Computed values

orthorhombic TiVO4(100) slab (space group Pmma), 7.6 Å film | HISS (remark: doubtful: the result may have an error that comes from the set-up or the analysis) | largest on-site spin moment: 1.303 μB
tetragonal LaCr4C4 (space group I4/m) | r²SCAN | absolute value of the nuclear quadrupole coupling constant of chromium: 6.35 MHz | max. NQR freq. (Cr): 3.38 MHz | Vzz(C): 1.47 ×10²¹ V/m² | carbon electric field gradient (EFG) asymmetry parameter: 0.19
monoclinic SrMgSn2Se4 (space group P2/m) | PET-OMAD-S (machine-learned potential) | mean atomic volume: 26.1 Å³/atom
monoclinic ordered BeSnAs1.5P0.5 (space group C2), missing P atom (V(P)), in the growth that favours it most | r2SCAN with HSE06 band edges | formation energy (charge +1, Fermi level at VBM): 1.15 eV | formation energy (charge 0, Fermi level at VBM): 1.59 eV | formation energy (charge -1, Fermi level at VBM): 2.41 eV
rhombohedral CaCoF6 (space group R-3m), on the lattice of BaCoF6 | GGA-PBEsol (remark: doubtful) | lowest zone-centre optic mode frequency (negative when imaginary): -122.5 cm⁻¹
BeMg2O3 (space group Imm2) | GGA-PBEsol | lowest zone-centre optic mode frequency (negative when imaginary): 204.9 cm⁻¹
glassy Nb0.51Ta0.17Ti0.12Te0.2O2.34 | r2SCAN+rVV10 (remark: a learned potential made the glass) | density (d): 5.118 g/cm3 | modulus of elasticity in tension: 75.283 GPa | avg. CN of cations: 5.328 | bond length averaged over all bonds: 1.954 Å | ΔEf: -2.606 eV per atom
monoclinic K2PuI4Br2 (space group C2/m) | r2SCAN+U | largest sphere-integrated spin magnetic moment: 4.18 μB
orthorhombic magnesium peroxide (space group Cmcm) | HSE (remark: without LO-TO splitting) | highest optical phonon frequency at Γ: 964 cm⁻¹
monoclinic C19H13BrO2 (space group P21) | r2SCAN+rVV10 | DOS effective mass md* of the conduction band: 6.0 mₑ | effective density of states for electrons at T = 300 K: 3.7e+20 cm⁻³ | energy difference between the first and second conduction bands: 0.00 eV | effective hole mass: 4.4 mₑ | effective hole mass for density of states calculations: 7.9 mₑ | VB effective density of states at 300 K: 5.6e+20 cm⁻³
rhombohedral CdCoF6 (space group R-3) | r2SCAN+U | largest sphere-integrated spin magnetic moment: 0.91 μB
BaSrZnO3 (space group Cmcm) | r²SCAN | dimensionless Fröhlich coupling strength for electrons: 2.19 | stabilisation energy of the electron polaron: 111 meV | electron polaron mass: 0.63 mₑ | αh: 5.43 | hole-polaron binding energy Eb: 292 meV | mean polar LO phonon energy: 49 meV
cubic cadmium selenide(331) slab (space group F-43m) | r2SCAN+rVV10 (remark: may be polar) | surface formation energy: 0.64 J/m^2
glassy O0.6Y0.4, missing O atom (V(O)), mean over sites | r²SCAN (remark: the same calculation in HSE06 failed its lab check; a learned potential made the glass) | double donor level (+2/+1) above Ev: 3.19 eV | double acceptor level (−1/−2) above Ev: 4.15 eV
orthorhombic SrZn5 (space group Pnma) | r²SCAN | Vzz(Sr): 3.56 ×10²¹ V/m² | strontium electric field gradient (EFG) asymmetry parameter: 0.20 | absolute value of the nuclear quadrupole coupling constant of strontium: 26.2 MHz | max. NQR freq. (Sr): 4.36 MHz
glassy Zn0.36In0.32Sn0.32O1.48 | r²SCAN (remark: a learned potential made the glass) | εs: 16.295
cubic potassium tantalate (space group Pm-3m) | r²SCAN | SOC-corrected cohesive energy: 6.30 eV per atom
monoclinic FeNi3 (space group C2/m) | r²SCAN | net magnetization: 1.27 μB per atom; vs measured: Fe0.25Ni0.75 (Pm-3m): saturation moment per atom = 1.22 μB (single crystal, 300 K, atomically ordered, volume magnetization)
tetragonal Al4CON2 (space group I-42m) | r²SCAN | one-dimensional rms displacement of Al atoms at 0 K: 0.043 Å | one-dimensional rms displacement of C atoms at 0 K: 0.050 Å | one-dimensional rms displacement of O atoms at 0 K: 0.051 Å | one-dimensional rms displacement of N atoms at 0 K: 0.048 Å
Cu3PSe3S (space group Cm), Cr on Cu's site, site 4b at 0.02 0.26 0.53 | r2SCAN with HSE06 band edges | no-phonon line energy for hole trapping by the defect in charge state 0: 0.66 eV | lattice relaxation energy for hole capture by the 0 charge state: 0.07 eV | PL peak position for radiative hole capture by the 0 charge state: 0.59 eV | emission FWHM at 300 K for hole capture in charge state 0: 0.15 eV
trigonal rubidium hexafluorozirconate (space group P-3m1) | revTPSS | E_form: -3.36 eV per atom
SnVS2Se2 (space group P-6m2) | r2SCAN+rVV10 | density of states within about 0.2 eV of the Fermi energy: 0.437 states/eV per atom | DOS spin polarization near EF: 28.03 % | largest on-site spin moment: 1.550 μB
orthorhombic Pd6Cu2Al (space group Fmmm) | r²SCAN | shear modulus μ: 55.0 GPa | modulus of elasticity in tension: 149 GPa | Poisson coefficient: 0.36 | theoretical density: 10.5 g/cm3 | bulk modulus under hydrostatic loading: 175 GPa | elastic anisotropy index Aᵁ: 2.4
Heusler ScAg2In, neutral antisite In on the Ag sublattice (In(Ag)), 64-atom cell, from the pure elements | HSE (remark: doubtful: it includes the strain energy of another functional's geometry) | formation energy: 0.24 eV